## AlGaAs2(100) [P-4m2] [zincblende (110)]/Pb3O4(100) [Pbam] junction
r2SCAN+rVV10 results
work of interfacial separation: 1.58 J/m²
closest atomic contact across the interface: 1.72 Å
dipole-induced potential shift at the interface: -0.386 eV

## AlGa3N4(010) [Cm] [wurtzite (11-20)]/Ba2MgWO6(111) [Fm-3m] junction
r2SCAN+rVV10 results
work of interfacial separation: 1.23 J/m²
closest atomic contact across the interface: 1.85 Å
dipole-induced potential shift at the interface: 2.87 eV

## Mg(0001) on MoB2(10−14) (rhombohedral MoB2 structure)
r2SCAN+rVV10 results
work of separation (WoS): 2.51 J/m²
adhesion work (no more than twice the surface energy of the metal): 1.33 J/m²
equilibrium contact angle: 0 degrees
interlayer distance at the interface: 1.93 Å

## Pmmn Cu3Al(100) on P3221 SiO2(01-11)
r2SCAN+rVV10 results
remark: this method failed a lab check: work of separation
work of interfacial separation: 1.00 J/m²

## VS4(11-1) [C2/c]/BeO(10-10) [P6_3mc] junction
r2SCAN+rVV10 results
work of interfacial separation: 0.338 J/m²
closest atomic contact across the interface: 2.54 Å
dipole-induced potential shift at the interface: -0.328 eV

## CaSc2O4(100) [Pnma]/Ga2O3(100) [C2/m] junction
r2SCAN+rVV10 results
work of interfacial separation: 1.11 J/m²
closest atomic contact across the interface: 1.97 Å
dipole-induced potential shift at the interface: -1.55 eV

## Cu2SnTe3(010) [Imm2]/Ti5Se4(100) [I4/m] junction
r2SCAN+rVV10 results
work of interfacial separation: 0.990 J/m²
closest atomic contact across the interface: 2.44 Å
work function of Cu2SnTe3 minus that of Ti5Se4: 0.905 eV

## CeO2(111) [Fm-3m]/Bi2GeTe4(0001) [R-3m] junction
r2SCAN+rVV10 results
work of interfacial separation: 0.30 J/m²
closest atomic contact across the interface: 3.09 Å
dipole-induced potential shift at the interface: 0.09 eV

## La(0001) [P6_3/mmc]/Y6WO12(11-20) [R-3] junction
r2SCAN+rVV10 results
remark: this method failed a lab check: work of separation
work of interfacial separation: 1.68 J/m²

## aluminium diboride-type ScB2(10−11) covered by Sc(0001)
r2SCAN+rVV10 results
work of separation (WoS): 3.19 J/m²
adhesion work (no more than twice the surface energy of the metal): 3.00 J/m²
equilibrium contact angle: 0 degrees
interlayer distance at the interface: 1.94 Å

## MnF2(110) [P4_2/mnm]/FeF2(110) [P4_2/mnm] junction
r2SCAN+rVV10 results
work of interfacial separation: 1.61 J/m²
closest atomic contact across the interface: 1.98 Å
dipole-induced potential shift at the interface: -0.299 eV

## Bi2Te2S(0001) [R-3m]/KPrO2(0001) [R-3m] junction
r2SCAN+rVV10 results
work of interfacial separation: 0.265 J/m²
closest atomic contact across the interface: 3.53 Å
dipole-induced potential shift at the interface: 2.19 eV